* monoclinic Ag2 La2 Y1 in P21/m: r2SCAN energy above hull 37 meV/atom, cohesive energy 3.74 eV/atom, states at Fermi level 0.91 per eV per atom, unenhanced Sommerfeld coefficient 10.70 mJ/(mol K²), density 6.84 g/cm³